Simulation summary

Compound	Space group	Theory	Result
TlBe31PTe31	Cm	DFT (r2SCAN)	cell volume V (Z = 2) 2926 Å³
In5PSb4	Cmmm	CHGNet 0.3.0 (machine-learned potential)	cell volume V 558.8 Å³; number of atoms in the cell 20